When hole carriers in L12 HoAl3 is calculated with r2SCAN + SOC (remark: The undoped crystal's own electrons and holes change the coefficient by 10 μV/K or more up to 10²¹ per cm³ at 300 K, up to 10²¹ at 600 K and up to 10²¹ at 900 K, and the second set's often at heavier doping and lower temperature too. Those values, of which some even have their sign reversed, hang on the overlap, and on giving electrons and holes the same relaxation time. r2SCAN can close a real gap. In the DFT code and without spin-orbit coupling, HSE06 gives these bands no gap), the S (900 K, doping 1e+18 cm⁻³) is -1 μV K⁻¹, the S (900 K, doping 1e+19 cm⁻³) is -1 μV K⁻¹, the S (900 K, doping 1e+20 cm⁻³) is -1 μV K⁻¹ and the S (900 K, doping 1e+21 cm⁻³) is -2 μV K⁻¹. When conduction electrons in Ag4CdSi2S7 [No. 9] is calculated with r2SCAN + SOC, the S (900 K, doping 1e+18 cm⁻³) is -457 μV K⁻¹, the S (900 K, doping 1e+19 cm⁻³) is -264 μV K⁻¹ and the S (900 K, doping 1e+20 cm⁻³) is -102 μV K⁻¹. We ran HSE06 + SOC on hole carriers in PbSeO3 [No. 11] and found that its S (900 K, doping 1e+18 cm⁻³) is 717 μV K⁻¹, its S (900 K, doping 1e+19 cm⁻³) is 519 μV K⁻¹, its S (900 K, doping 1e+20 cm⁻³) is 322 μV K⁻¹ and its S (900 K, doping 1e+21 cm⁻³) is 138 μV K⁻¹. When conduction electrons in MoO3 [No. 161] is calculated with r2SCAN + SOC, the S (900 K, doping 1e+18 cm⁻³) is -806 μV K⁻¹, the S (900 K, doping 1e+19 cm⁻³) is -607 μV K⁻¹, the S (900 K, doping 1e+20 cm⁻³) is -410 μV K⁻¹ and the S (900 K, doping 1e+21 cm⁻³) is -217 μV K⁻¹. When hole carriers in AcOCl [No. 129] is calculated with r2SCAN + SOC, the S (900 K, doping 1e+18 cm⁻³) is 868 μV K⁻¹, the S (900 K, doping 1e+19 cm⁻³) is 669 μV K⁻¹, the S (900 K, doping 1e+20 cm⁻³) is 471 μV K⁻¹ and the S (900 K, doping 1e+21 cm⁻³) is 271 μV K⁻¹. When hole carriers in BeCdGe2As4 [No. 82] is calculated with HSE06 + SOC, the S (900 K, doping 1e+18 cm⁻³) is 578 μV K⁻¹, the S (900 K, doping 1e+19 cm⁻³) is 424 μV K⁻¹, the S (900 K, doping 1e+20 cm⁻³) is 244 μV K⁻¹ and the S (900 K, doping 1e+21 cm⁻³) is 110 μV K⁻¹. We ran HSE06 + SOC on hole carriers in C6H4Cu2N4S2 [No. 14] and found that its S (900 K, doping 1e+18 cm⁻³) is 764 μV K⁻¹, its S (900 K, doping 1e+19 cm⁻³) is 566 μV K⁻¹, its S (900 K, doping 1e+20 cm⁻³) is 369 μV K⁻¹ and its S (900 K, doping 1e+21 cm⁻³) is 180 μV K⁻¹. When conduction electrons in SrZnBi2 [No. 139] is calculated with r2SCAN + SOC (remark: The undoped crystal's own electrons and holes change the coefficient by 10 μV/K or more up to 10²⁰ per cm³ at 300 K, up to 10²¹ at 600 K and up to 10²¹ at 900 K, and the second set's often at heavier doping and lower temperature too. Those values hang on the overlap, and on giving electrons and holes the same relaxation time. r2SCAN can close a real gap. HSE06 gives these bands no gap), the S (900 K, doping 1e+18 cm⁻³) is -51 μV K⁻¹, the S (900 K, doping 1e+19 cm⁻³) is -52 μV K⁻¹, the S (900 K, doping 1e+20 cm⁻³) is -57 μV K⁻¹ and the S (900 K, doping 1e+21 cm⁻³) is -70 μV K⁻¹. When holes in InGaAs2 [I-42d] is calculated with HSE06 + SOC, the S (900 K, doping 1e+18 cm⁻³) is 576 μV K⁻¹, the S (900 K, doping 1e+19 cm⁻³) is 420 μV K⁻¹, the S (900 K, doping 1e+20 cm⁻³) is 236 μV K⁻¹ and the S (900 K, doping 1e+21 cm⁻³) is 104 μV K⁻¹. We ran r2SCAN + SOC on hole carriers in YbCdSn [No. 189] (remark: The undoped crystal's own electrons and holes change the coefficient by 10 μV/K or more up to 10²¹ per cm³ at 300 K, up to 10²¹ at 600 K and up to 10²¹ at 900 K, and the second set's often at heavier doping and lower temperature too. Those values, of which some even have their sign reversed, hang on the overlap, and on giving electrons and holes the same relaxation time. r2SCAN can close a real gap) and found that its S (900 K, doping 1e+18 cm⁻³) is -100 μV K⁻¹, its S (900 K, doping 1e+19 cm⁻³) is -101 μV K⁻¹, its S (900 K, doping 1e+20 cm⁻³) is -102 μV K⁻¹ and its S (900 K, doping 1e+21 cm⁻³) is -112 μV K⁻¹. We ran r2SCAN + SOC on conduction electrons in SrNiC2 [No. 38] (remark: The undoped crystal's own electrons and holes change the coefficient by 10 μV/K or more up to 10¹⁹ per cm³ at 300 K, up to 10²⁰ at 600 K and up to 10²⁰ at 900 K, and the second set's often at heavier doping and lower temperature too. Those values hang on the gap, and on giving electrons and holes the same relaxation time. r2SCAN usually makes a gap too narrow. HSE06 gives these bands a gap of 0.51 eV) and found that its S (900 K, doping 1e+18 cm⁻³) is -42 μV K⁻¹, its S (900 K, doping 1e+19 cm⁻³) is -48 μV K⁻¹, its S (900 K, doping 1e+20 cm⁻³) is -104 μV K⁻¹ and its S (900 K, doping 1e+21 cm⁻³) is -150 μV K⁻¹. We ran HSE06 + SOC on holes in Tl2SnF6 [P-3m1] and found that its S (900 K, doping 1e+18 cm⁻³) is 885 μV K⁻¹, its S (900 K, doping 1e+19 cm⁻³) is 687 μV K⁻¹, its S (900 K, doping 1e+20 cm⁻³) is 488 μV K⁻¹ and its S (900 K, doping 1e+21 cm⁻³) is 288 μV K⁻¹. When hole carriers in Ca2In2S5 [No. 164] is calculated with r2SCAN + SOC (remark: The undoped crystal's own electrons and holes change the coefficient by 10 μV/K or more up to 10¹⁸ per cm³ at 900 K, and the second set's often at heavier doping and lower temperature too. Those values hang on the gap, and on giving electrons and holes the same relaxation time. r2SCAN usually makes a gap too narrow. HSE06 gives these bands a gap of 1.64 eV), the S (900 K, doping 1e+18 cm⁻³) is 651 μV K⁻¹, the S (900 K, doping 1e+19 cm⁻³) is 479 μV K⁻¹, the S (900 K, doping 1e+20 cm⁻³) is 283 μV K⁻¹ and the S (900 K, doping 1e+21 cm⁻³) is 100 μV K⁻¹. When conduction electrons in ZnSiP [No. 12] is calculated with HSE06 + SOC, the S (900 K, doping 1e+18 cm⁻³) is -96 μV K⁻¹, the S (900 K, doping 1e+19 cm⁻³) is -269 μV K⁻¹, the S (900 K, doping 1e+20 cm⁻³) is -195 μV K⁻¹ and the S (900 K, doping 1e+21 cm⁻³) is -107 μV K⁻¹.